Formula; Symmetry; lab value; Functional; Heat of formation [eV/atom]
BaCrO4; Pnma; formation enthalpy -1446 kJ/mol, or -2.4978 eV/atom (298 K); r²SCAN+rVV10; -2.63
orthorhombic InW₂N₅; No. 66; -; r²SCAN; -0.23
cubic Mn₄CoCu₇Al₄; No. 215; -; GGA-PBEsol; -0.12
orthorhombic GaAl₂; No. 70; -; r²SCAN; 0.09
tetragonal ScBi₂; No. 139; -; r²SCAN+rVV10; -0.44
rhombohedral CsNa₂Sb; No. 160; -; r²SCAN; -0.54
monoclinic MgPbSn₂Te₄; No. 10; -; r²SCAN; -0.47
C15b CaMgNi₄; -; -; r²SCAN; -0.14